HfTe4 in #11 by r2SCAN+rVV10 → cell volume V 331.8 Å³, number of formula units Z 2
NaMnAs in #129 by GGA-PBE → cell volume V 119.9 Å³, number of atoms in the cell 6
SrEuZn2O2S2 in P3m1 by r²SCAN → cell volume V 151.2 Å³, number of atoms in the cell 8
GaAlSe3 in #167 by GGA-PBEsol → cell volume V (hexagonal axes) 646.2 Å³, number of formula units Z 6
YAuTe2 in #156 by r²SCAN → cell volume V 123.6 Å³, number of formula units Z 1
SbOI in #62 by r2SCAN+D4 → cell volume V 335.5 Å³, number of formula units Z 4, volume per atom 27.96 Å³
Ba3Be3AsP2H3 in #146 by GGA-PBEsol → cell volume V (hexagonal axes, 36 atoms) 612.5 Å³
CaTlInPbI6 in #146 by HSE → cell volume V (hexagonal axes, Z = 3) 1376 Å³
CoNiSi2 in #11 by GGA-PBEsol → cell volume V 88.67 Å³, number of formula units Z 2, volume per atom 11.08 Å³
Sc4CuSeS2 in #10 by MACE-MPA-0 (machine-learned potential) → cell volume V 148.8 Å³, number of atoms in the cell 8
Hf3Sn in #86 by r2SCAN+rVV10 → cell volume V 712.6 Å³, number of atoms in the cell 32
MoO3 in P21/c by r2SCAN+D4 → cell volume V (16 atoms) 205.9 Å³
Li3CaLuSiN4 in C2/m by r²SCAN → cell volume V 423.6 Å³, number of atoms in the cell 40
HgBeSe2 in #122 by r²SCAN → cell volume V 357.8 Å³, number of formula units Z 4, volume per atom 22.36 Å³
In5AlAs2Sb4 in #156 by SCAN+rVV10 → cell volume V (12 atoms) 375.5 Å³
Ra2MnCl6 in #225 by r2SCAN+U → cell volume V (Z = 4) 973.1 Å³
Cd3AsBrCl2 in Pm by r2SCAN+rVV10 → cell volume V 210.3 Å³, number of formula units Z 1, volume per atom 30.04 Å³
Ba4Sb4Te11 in #58 by r2SCAN+rVV10 → cell volume V (76 atoms) 2791 Å³
anti-K2NiF4-type Ca4Sb2O by GGA-PBEsol → cell volume V 348.8 Å³, number of atoms in the cell 14
zinc-blende InAs by r²SCAN → cell volume V 228.0 Å³, number of formula units Z 4
SrCaN in #12 by vdW-DF-cx → cell volume V (Z = 4) 311.0 Å³
orthorhombic LuGaO3 by MACE-MPA-0 (machine-learned potential) → cell volume V 218.0 Å³, number of formula units Z 4
LiBa2AgBr6 in #146 by MACE-MPA-0 (machine-learned potential) → cell volume V (hexagonal axes, 30 atoms) 1027 Å³
InAl3C3 in P-6m2 by PET-MAD-S 1.6 (machine-learned potential) → cell volume V (Z = 1) 95.77 Å³, volume per atom 13.68 Å³